First-principles data

| Crystal | Space group | System | Functional | Density of states within about 0.4 eV of the Fermi level [states/eV per atom] |
|---|---|---|---|---|
| La2Au4AgGa3 | C222 | Sn substituting for Ga (4-fold site), 1 in 9 | r²SCAN+SOC | 0.521 |
| monoclinic Hf2Ta3Nb3C8 (hafnium tantalum niobium carbide) | C2/m | - | PBEsol | 0.311 |